Calculated properties

Formula & Space group & Functional & Density [g/cm³] & Cohesive energy [eV/atom] \\
\hline
Ag$_{3}$Rb$_{2}$CsSb$_{2}$ & R3m, no. 160 & r²SCAN+rVV10 & 5.28 & 2.58 \\